Calculated properties

## C6H8In2O4 (P-1)
TM results
remark: doubtful: it includes the strain energy of another functional's geometry
enthalpy of formation: -0.46 eV per atom

## NbVCr (Imma)
r2SCAN meta-GGA results
enthalpy of formation: -0.01 eV per atom

## C5H5NOS (Pna21)
r2SCAN+rVV10 results
enthalpy of formation: -0.12 eV per atom

## BaPd2InGe (P4/nmm)
PET-OMAD-S (machine-learned potential) results
enthalpy of formation: -0.66 eV per atom

## ordered K0.5Na0.5AgSe (P-3m1)
PET-MAD-S 1.6 (machine-learned potential) results
enthalpy of formation: -0.78 eV per atom

## In3UI2Br6 (C2/m)
r2SCAN+U results
enthalpy of formation: -1.05 eV per atom

## Ba2Po3 (P-1)
r2SCAN+rVV10 results
enthalpy of formation: -1.43 eV per atom

## Sr3ZnO4 (Cmmm)
DFT (PBEsol) results
enthalpy of formation: -2.33 eV per atom